First-principles data

rock-salt CaSe in Fm-3m was studied in GGA-PBEsol, where its CBM effective mass equals 0.37 m_0.
Within r²SCAN, silver perrhenate in Cmcm, No. 63 is found to have a Fröhlich αe of 3.48, an Eb of the large electron polaron of 100.4 meV, a hole Fröhlich coupling constant α of 4.35, a hole Fröhlich polaron binding energy E_pol of 131.7 meV, an average energy of the polar LO modes of 28 meV and a high-frequency dielectric constant ε∞ used in the polaron model of 3.64.
SrLaLuO4 in Pmc21, No. 26 was studied in HSE, where its computed energy band gap equals 4.62 eV.
Within Boltzmann transport at a constant relaxation time (r2SCAN's bands fitted to HSE06's, with spin-orbit coupling), rocksalt potassium hydride (temperature: 600, bands: hse06, doping: 20) is found to have a CRTA Seebeck coefficient α at a p-type carrier density of 10²⁰ cm⁻³ and 600 K of 463 μV/K, a transport effective mass of holes for p = 10²⁰ cm⁻³ at 600 K of 2.14 m_0, a Nv*K* for holes (p = 10²⁰ cm⁻³, T = 600 K) of 7.9, a peak thermoelectric power factor (PF) for holes at 600 K with a constant relaxation time of 10 fs of 90.9 μW/(cm K²), a (S²σ)_max for hole doping along the highest-PF axis (CRTA, τ = 10 fs, T = 600 K) of 90.9 μW/(cm K²) and a thermoelectric power factor (PF) anisotropy ratio, best/worst axis, with hole doping optimised for the best axis (T = 600 K) of 1.0.
Within GGA-PBEsol, ZrNbCN in I41md, No. 109 is found to have a frequency of the lowest Γ-point optical mode (negative values denote imaginary frequencies) of 156.9 cm⁻¹, an e-ph resistivity at 300 K (I ∥ ab) of 22.70 μΩ·cm, a c-axis ρe-ph at 300 K of 62.69 μΩ·cm, an electron-phonon coupling constant λ of 0.863 and an electron mean free path at 300 K of 3.308 nm.
potassium germanium trichloride in P213, No. 198 was studied in r2SCAN+rVV10, where its density equals 2.30 g cm⁻³, its formation energy with respect to competing phases equals 45 meV atom⁻¹ and its E_coh per atom equals 3.28 eV/atom.
Within GGA-PBEsol, Cd2SSe in P-4m2, No. 115 (+1% axial strain in the [001] direction) is found to have a mean atomic volume of 26.5 Å^3/atom.
A freestanding sheet of VSn2S6 in C2/m, No. 12 (2L) was studied in PBE+D3(BJ), where its cleaving energy equals 0.33 J/m2.
Within PBE+D3(BJ), monoclinic gallia (+4.5% biaxial strain in (001), no Poisson relaxation) is found to have a total energy per atom referenced to zero strain of 47.57 meV atom⁻¹ and an average in-plane stress (tensile positive) of 14.25 GPa.
lead fluoride sulfate in C2/c, No. 15 was studied in r²SCAN, where its total magnetic moment per atom equals 0.00 Bohr magnetons per atom.
Zr3Pb in Pm-3m, No. 221 was studied in r²SCAN, where its density equals 8.74 g cm⁻³, its formation energy with respect to competing phases equals 32 meV atom⁻¹, its E_coh per atom equals 5.19 eV/atom and its DOS at the Fermi level equals 1.03 per eV per atom.
When NaReO4 (I41/a) is measured, the formation enthalpy is -1057.1 kJ/mol (298 K). NaReO4 in F-43m was studied in GGA-PBE, where its E_f equals -1.87 eV/atom.
LuBi2O4I in P4/mmm was studied in PET-OMAD-S (machine-learned potential), where its frequency of the lowest Γ-point optical mode (negative values denote imaginary frequencies) equals 47.96 cm⁻¹.
LiNiF3 in Imm2, No. 44 (compare: mixture) was studied in BEEF-vdW, where its DFT formation energy E_form (BEEF-vdW) equals -2.313 eV/atom, its formation energy uncertainty from the BEEF-vdW ensemble equals 0.232 eV/atom, its spread of ΔE = E − E(competing-phase mixture) equals 14 meV atom⁻¹ and its ensemble probability of stability against decomposition into its competing phases equals 1 %.
MgSiH6 in R-3, No. 148 was studied in r²SCAN, where its total magnetic moment per atom equals 0.00 Bohr magnetons per atom.
Within r²SCAN, CsNbB2O6 in Cm, No. 8 is found to have a density of 3.83 g cm⁻³, a formation energy with respect to competing phases of -11 meV atom⁻¹ and an E_coh per atom of 6.37 eV/atom.
Within VASP (PBEsol with hybrid band edges), Si:B ([B] = 10^18 cm⁻³) grown at 1200 °C is found to have a log10 of the free hole concentration p in cm⁻³ of 17.95, an acceptor level measured from the valence-band edge of 0.0274 eV and a dopant supersaturation of -0.766 eV.
CuGaO2 doped to 10^20.5 cm⁻³ with magnesium and prepared at a growth temperature of 1100 °C, a copper share of 1 and an anion share of 1 was studied in our DFT code (r2SCAN), where its log10 of the free hole concentration p in cm⁻³ equals 20.25.
Within r²SCAN, NdRh2As2 in P4/nmm is found to have a density of 9.15 g cm⁻³, a formation energy with respect to competing phases of 9 meV atom⁻¹ and a DOS at the Fermi level of 0.55 per eV per atom.
half-Heusler HfNiSi was studied in GGA-PBEsol, where its hole eff. mass (directional harmonic avg.) equals 0.711 m_0, its GH equals 95.11 GPa, its isotropic Young's modulus in the Voigt–Reuss–Hill (VRH) scheme equals 240.1 GPa, its C11 equals 295.7 GPa and its C12 equals 104.4 GPa.
In experiments on LuPO4 (I41/amd), the density is 6.53 g/cm³. Within r²SCAN, LuPO4 in P4/nbm is found to have a density of 7.17 g cm⁻³, a formation energy with respect to competing phases of 154 meV atom⁻¹ and an E_coh per atom of 6.29 eV/atom.
Within r²SCAN, Li4CuZnO4 in Pmm2 is found to have a largest atomic magnetic moment of 0.64 Bohr magnetons, a μ_0M_s of 0.00 T and a magnetic energy difference ΔE = E_other − EFM (lowest-energy other order) of -3 meV per magnetic atom.
Within GGA-PBEsol, YGdO3 in P3m1, No. 156 (+1% axial strain in the [1-100] direction) is found to have a length of lattice vector a of 3.693 Å, a c of 5.801 Å, a density of 7.192 g cm⁻³, a mean NN distance of 2.276 Å, a minimum first-shell coordination distance d_min of Gd of 2.220 Å and a maximum first-shell bond length around gadolinium of 2.599 Å.
Within r2SCAN+U, Y3UO6 in R-3, No. 148 (remark: the magnetic order is undecided) is found to have a largest atomic magnetic moment of 2.37 Bohr magnetons, a μ_0M_s of 0.22 T, an absolute DOS spin polarization at EF of 90 % and a magnetic energy difference ΔE = E_other − EFM (lowest-energy other order) of 1 meV per magnetic atom.